We ran r²SCAN on Ag1 F6 Ga1 Tl2 in R-3m and found that its magnetic moment is 0.00 μB/formula unit.

We ran r²SCAN on Ca1 F11 Rb1 Zr2 in Cm and found that its magnetic moment is 0.00 μB/formula unit.

When F7 Na3 V1 in P4/mbm is calculated with PBE+U (remark: another spin order may be lower), the magnetic moment is 1.00 μB/formula unit.

When Hg2 Se4 Sn1 in P-42m is calculated with HSE, the magnetic moment is 0.00 μB/formula unit.

When Li2Fe(CO3)2 in P21/c is calculated with r2SCAN+U, the magnetic moment is 0.00 μB/formula unit.

We ran r²SCAN on Mg7 Sn1 in P-6m2 and found that its magnetic moment is 0.00 μB/formula unit.

We ran revTPSS on Ca7 Mg4 O12 Sr1 in P3m1 and found that its magnetic moment is 0.00 μB/formula unit.

When alpha-Sr₂VO₄ is calculated with r²SCAN (remark: other calculations of this phase find no net moment), the magnetic moment is 1.00 μB/formula unit.